Within DFT-r2SCAN, W3CrMn8 (space group P3m1) is found to have a unit-cell volume of 142.4 Å³, a number of atoms in the cell of 12 and a volume per atom of 11.87 Å³.
Within r²SCAN+rVV10, ScAu2 (space group I4/mmm) is found to have a unit-cell volume of 108.3 Å³, a number of formula units Z of 2 and a volume per atom of 18.05 Å³.
C3Si5 (space group R3m) was studied in GFN1-xTB (tight binding), where its unit-cell volume (hexagonal axes, Z = 3) equals 328.8 Å³.
Within DFT-r2SCAN, CuAuGaBO4 (space group I-4) is found to have a unit-cell volume (16 atoms) of 169.4 Å³ and a volume per atom of 10.59 Å³.
lead metastannate (space group R3c) was studied in DFT-PBEsol, where its unit-cell volume (hexagonal axes, Z = 6) equals 406.8 Å³ and its volume per atom equals 13.56 Å³.
Within r²SCAN+rVV10, La4Ge3 (space group I-43d) is found to have a unit-cell volume of 816.5 Å³ and a number of atoms in the cell of 28.
RuNiGe2 (space group P21/m) was studied in DFT-PBEsol, where its unit-cell volume equals 111.2 Å³ and its number of atoms in the cell equals 8.
Within DFT-PBEsol, CaInP (space group P3m1) is found to have a unit-cell volume of 75.51 Å³, a number of formula units Z of 1 and a volume per atom of 25.17 Å³.
Within r²SCAN+rVV10, SrTl (space group Pm-3m) is found to have a unit-cell volume (Z = 1) of 65.56 Å³.
Within r²SCAN+rVV10, K2ReO3 (space group Immm) is found to have a unit-cell volume of 208.9 Å³, a number of atoms in the cell of 12 and a volume per atom of 17.41 Å³.
Within DFT-PBEsol, VPb2 (space group P6222) is found to have a unit-cell volume (Z = 3) of 198.4 Å³.
FrKTe2 (space group P-62m) was studied in r²SCAN+rVV10, where its unit-cell volume equals 598.2 Å³, its number of atoms in the cell equals 12 and its volume per atom equals 49.85 Å³.